crystal  symmetry  method  remark  result
IrNiPd4  Amm2  vdW-DF2  another spin order may be lower  net magnetic moment 2.61 μB per formula unit
Ag₃MgSc₅  No. 193  DFT-r2SCAN  -  magnetic moment 0.75 μB per formula unit